DFT results

Hf2AlGe4 [P-4m2, No. 115] by r²SCAN -> E above hull 87 meV atom⁻¹, cohesive energy per atom 4.90 eV atom⁻¹, DOS at EF 0.27 per eV per atom, γ_bare 4.41 mJ/(mol K²), ρ 8.60 g cm⁻³, formation enthalpy with spin-orbit coupling -0.355 eV atom⁻¹
Lu2Ni3Si5 [Ibam, No. 72] by r²SCAN -> E above hull 0.0 meV atom⁻¹, cohesive energy per atom 5.36 eV atom⁻¹, DOS at EF 0.24 per eV per atom, γ_bare 5.8 mJ/(mol K²), ρ 7.71 g cm⁻³
TiMnCoPt [F-43m] by r²SCAN -> E above hull 8 meV atom⁻¹, cohesive energy per atom 5.20 eV atom⁻¹, DOS at EF 0.40 per eV per atom, γ_bare 3.80 mJ/(mol K²), ρ 10.45 g cm⁻³, formation enthalpy with spin-orbit coupling -0.621 eV atom⁻¹
La2PdAg3 [Pmm2, No. 25] by r²SCAN -> E above hull 39 meV atom⁻¹, cohesive energy per atom 3.86 eV atom⁻¹, DOS at EF 0.78 per eV per atom, γ_bare 10.98 mJ/(mol K²), ρ 8.09 g cm⁻³
Y6Co2Cu [Immm, No. 71] by r²SCAN -> E above hull 45 meV atom⁻¹, cohesive energy per atom 4.29 eV atom⁻¹, DOS at EF 0.85 per eV per atom, γ_bare 18.00 mJ/(mol K²), ρ 5.43 g cm⁻³
Ba2Au3ZnBi4 [P-4m2, No. 115] by r²SCAN+rVV10 -> E above hull 64 meV atom⁻¹, cohesive energy per atom 3.31 eV atom⁻¹, DOS at EF 0.21 per eV per atom, γ_bare 5.0 mJ/(mol K²), ρ 10.31 g cm⁻³, formation enthalpy with spin-orbit coupling -0.505 eV atom⁻¹
Pd7InSe2 [I4/mmm, No. 139] by r²SCAN -> E above hull 58 meV atom⁻¹, cohesive energy per atom 3.93 eV atom⁻¹, DOS at EF 0.57 per eV per atom, γ_bare 13.4 mJ/(mol K²), ρ 9.98 g cm⁻³
La4In3Sn [I4/mmm] by r²SCAN -> E above hull 72 meV atom⁻¹, cohesive energy per atom 3.94 eV atom⁻¹, DOS at EF 0.45 per eV per atom, γ_bare 8.40 mJ/(mol K²), ρ 6.83 g cm⁻³, formation enthalpy with spin-orbit coupling -0.677 eV atom⁻¹